Simulation summary

Compound  Symmetry  Functional  Result
C32H28MnO10  P-1  r²SCAN+rVV10  minimum H–O interatomic distance 0.97 Å; minimum H–C interatomic distance 1.08 Å; minimum C–O interatomic distance 1.26 Å; minimum C–C interatomic distance 1.36 Å; minimum Mn–O interatomic distance 2.14 Å
barium indium germanide Ba3InGe  Fmmm  r2SCAN meta-GGA  minimum In–In interatomic distance 2.81 Å; minimum Ba–Ge interatomic distance 3.40 Å
zirconium copper nitride Zr4CuN2  Cmcm  r2SCAN meta-GGA  minimum Zr–N interatomic distance 2.26 Å; minimum Zr–Cu interatomic distance 2.66 Å
SrCl2F8  I422  r2SCAN meta-GGA  minimum Cl–F interatomic distance 1.82 Å; minimum Sr–F interatomic distance 2.53 Å
NbBrCl3  C2/m  r²SCAN+rVV10  minimum Nb–Cl interatomic distance 2.31 Å; minimum Nb–Br interatomic distance 2.56 Å
Y-Zn-In compound YZnIn  P-6m2  r2SCAN meta-GGA  minimum Zn–In interatomic distance 2.67 Å; minimum Y–Zn interatomic distance 3.24 Å
neodymium nickel germanide NdNiGe3  Cmmm  r2SCAN meta-GGA  minimum Ni–Ge interatomic distance 2.34 Å; minimum Nd–Ge interatomic distance 3.11 Å
Ta3B4  Immm  r2SCAN meta-GGA  minimum B–B interatomic distance 1.79 Å; minimum Ta–B interatomic distance 2.36 Å
Hf-Pt-Zn compound Hf2Pt4Zn3  C2/m  r2SCAN meta-GGA  minimum Zn–Zn interatomic distance 2.48 Å; minimum Pt–Zn interatomic distance 2.68 Å; minimum Hf–Pt interatomic distance 2.75 Å
sodium lithium terbium selenide NaLiTb2Se4  Imma  r2SCAN meta-GGA  minimum Tb–Se interatomic distance 2.86 Å; minimum Li–Se interatomic distance 2.93 Å; minimum Na–Se interatomic distance 2.95 Å
K2Sb2TeS3  P1  r²SCAN+rVV10  minimum Sb–S interatomic distance 2.42 Å; minimum Sb–Te interatomic distance 2.82 Å; minimum K–S interatomic distance 3.10 Å
Fe-Co-Pt compound Fe3CoPt12  P4/mmm  r2SCAN meta-GGA  minimum Fe–Pt interatomic distance 2.72 Å; minimum Co–Pt interatomic distance 2.74 Å
BiNiIO6  P-31c  r2SCAN meta-GGA  minimum I–O interatomic distance 1.89 Å; minimum Ni–O interatomic distance 2.04 Å; minimum Bi–O interatomic distance 2.38 Å
cubic perovskite CsEuF3  -  r2SCAN meta-GGA  minimum Eu–F interatomic distance 2.39 Å; minimum Cs–F interatomic distance 3.38 Å
RaPb2AtF5  P4/nmm  r2SCAN meta-GGA  minimum Pb–F interatomic distance 2.30 Å; minimum Ra–F interatomic distance 2.86 Å; minimum Pb–At interatomic distance 3.67 Å
Ta-Ir-Pd compound TaIr2Pd  P4/mmm  r2SCAN meta-GGA  minimum Ir–Pd interatomic distance 2.75 Å; minimum Ta–Ir interatomic distance 2.75 Å
Sc4RuRh3  I4/mmm  r2SCAN meta-GGA  minimum Sc–Rh interatomic distance 2.76 Å; minimum Sc–Ru interatomic distance 2.76 Å
radium mercury oxide RaHgO2  R-3m  r²SCAN+rVV10  minimum Hg–O interatomic distance 1.96 Å; minimum Ra–O interatomic distance 2.77 Å
KAsF6  R-3  r2SCAN meta-GGA  minimum As–F interatomic distance 1.74 Å; minimum K–F interatomic distance 2.86 Å
Ni-Pt-Cu compound Ni2Pt8Cu  C2/m  r2SCAN meta-GGA  minimum Ni–Pt interatomic distance 2.62 Å; minimum Pt–Cu interatomic distance 2.68 Å
C14H12Cl2Te2  C2/c  r²SCAN+rVV10  minimum C–H interatomic distance 1.08 Å; minimum C–C interatomic distance 1.39 Å; minimum C–Cl interatomic distance 1.83 Å; minimum C–Te interatomic distance 2.13 Å
Sc-Ag-Sn compound ScAg2Sn  P4/mmm  r2SCAN meta-GGA  minimum Ag–Ag interatomic distance 3.00 Å; minimum Sc–Sn interatomic distance 3.00 Å
CsAgTe3  C2/c  r²SCAN+rVV10  minimum Ag–Te interatomic distance 2.69 Å; minimum Te–Te interatomic distance 2.82 Å; minimum Cs–Ag interatomic distance 3.65 Å
Ag2TeS3  Cmc21  r²SCAN+rVV10  minimum Te–S interatomic distance 2.38 Å; minimum Ag–S interatomic distance 2.51 Å
Cr-Fe-Al compound Cr2FeAl  F-43m  r2SCAN meta-GGA  minimum Cr–Al interatomic distance 2.54 Å; minimum Cr–Cr interatomic distance 2.54 Å; minimum Cr–Fe interatomic distance 2.54 Å
Sr-Zn-In compound Sr2ZnIn3  Pmm2  r2SCAN meta-GGA  minimum Zn–In interatomic distance 2.73 Å; minimum In–In interatomic distance 2.89 Å; minimum Sr–In interatomic distance 3.41 Å; minimum Sr–Zn interatomic distance 3.46 Å
Hf-Ta-Fe compound Hf3TaFe4  P4/mmm  r2SCAN meta-GGA  minimum Ta–Fe interatomic distance 2.64 Å; minimum Hf–Fe interatomic distance 2.69 Å
Zr-Ni-Cu compound Zr8NiCu3  P4/mmm  r2SCAN meta-GGA  minimum Zr–Ni interatomic distance 2.79 Å; minimum Zr–Cu interatomic distance 2.85 Å
indium tin telluride In3Sn4Te8  C2/m  r²SCAN+rVV10  minimum In–Te interatomic distance 3.05 Å; minimum Sn–Te interatomic distance 3.07 Å
Y5AuGa2  I4/mcm  r2SCAN meta-GGA  minimum Ga–Ga interatomic distance 2.56 Å; minimum Y–Ga interatomic distance 2.99 Å; minimum Y–Au interatomic distance 3.17 Å
cobalt manganese selenide CoMn5Se12  C2/m  r²SCAN+rVV10  minimum Co–Se interatomic distance 2.39 Å; minimum Mn–Se interatomic distance 2.47 Å
Sc-Pd-Cu-In compound Sc4PdCu2In  R-3m  r2SCAN meta-GGA  minimum Sc–Pd interatomic distance 2.73 Å; minimum Sc–Cu interatomic distance 2.81 Å; minimum Sc–In interatomic distance 2.95 Å